Within DFT-r2SCAN, monoclinic CuTaO<sub>3</sub> (C2/m) is found to have a total magnetic moment of 0.00 μB per formula unit.

tetragonal Ba<sub>3</sub>Ca<sub>2</sub>ThSi<sub>3</sub> (P4/nmm) was studied in DFT-PBE, where its magnetic moment equals 0.00 μB per formula unit.

CsCr2F6 (C2) was studied in r2SCAN+U, where its total magnetic moment per formula unit equals 0.00 μB.

SnSi9 (I-4) was studied in r2SCAN+rVV10, where its total magnetic moment per formula unit equals 0.00 μB.

orthorhombic VRu<sub>2</sub>B (Cmcm) was studied in DFT-r2SCAN, where its magnetic moment per formula unit equals 0.00 μB.

orthorhombic CoInSn (Pnma) was studied in DFT-r2SCAN, where its magnetic moment per formula unit equals 0.00 μB.

Within DFT-r2SCAN, hexagonal CrVS<sub>3</sub> (P6<sub>3</sub>22) is found to have a total magnetic moment of 2.0 μB/formula unit.

tetragonal Pt<sub>2</sub>NiSi (I4/mcm) was studied in DFT-r2SCAN, where its total magnetic moment equals 0.00 μB per formula unit.

Within DFT-r2SCAN, KMoO3(OH) (P212121) is found to have a magnetic moment per formula unit of 0.00 μB.

monoclinic CaNiRuB<sub>2</sub> (C2/c) was studied in DFT-r2SCAN, where its net moment equals 0.00 μB/formula unit.

Within r2SCAN+U+rVV10, monoclinic cobalt dioxide (C2/m) is found to have a net moment m per formula unit of 0.00 Bohr magnetons.

trigonal Sc<sub>6</sub>Hf<sub>15</sub>C<sub>19</sub> (P-3) was studied in DFT-r2SCAN (remark: the magnetic order is undecided), where its total spin moment per formula unit equals 1.96 μB.

trirutile Cr<sub>2</sub>MoO<sub>6</sub> was studied in DFT-PBE, where its total magnetic moment equals 0.00 μB per formula unit.

Within DFT-r2SCAN, orthorhombic Cr<sub>2</sub>FeP<sub>3</sub> (Pnma) is found to have a magnetic moment of 0.00 μB per formula unit.

Within DFT-r2SCAN, trigonal zinc sulfate (P3<sub>1</sub>21) is found to have a magnetic moment of 0.00 μB/formula unit.

Within DFT-r2SCAN, tetragonal LaPd<sub>8</sub>Cu<sub>4</sub> (I4/mmm) is found to have a magnetic moment per formula unit of 0.00 μB.

rhombohedral RbFe<sub>4</sub>Ni<sub>3</sub>As<sub>2</sub> (R-3m) was studied in DFT-r2SCAN, where its magnetic moment equals 13.33 μB per formula unit.

Ba4MgCuGe4O14 (P-4) was studied in DFT-HSE06 (remark: another spin order may be lower), where its net magnetic moment equals 1.00 μB/formula unit.

Within DFT-r2SCAN, tetragonal BeGa<sub>2</sub>SnAs<sub>4</sub> (I-4) is found to have a magnetic moment per formula unit of 0.00 μB.

tetragonal Ba<sub>2</sub>Sr<sub>2</sub>In<sub>2</sub>N (I4<sub>1</sub>/amd) was studied in DFT-r2SCAN, where its net moment m per formula unit equals 0.62 Bohr magnetons.

Within r2SCAN+rVV10, monoclinic Y<sub>2</sub>TeS<sub>2</sub> (C2/c) is found to have a magnetic moment of 0.00 μB per formula unit.

cubic BaTiO3 (Pm-3m) was studied in r2SCAN+rVV10, where its magnetic moment equals 0.00 μB per formula unit.

Within DFT-r2SCAN, cubic Li<sub>5</sub>Rh<sub>3</sub>In<sub>8</sub> (Pm-3m) is found to have a net magnetic moment of 0.00 μB/formula unit.

Within DFT-r2SCAN, rhombohedral ScAsO<sub>3</sub> (R3c) is found to have a net moment m per formula unit of 0.00 Bohr magnetons.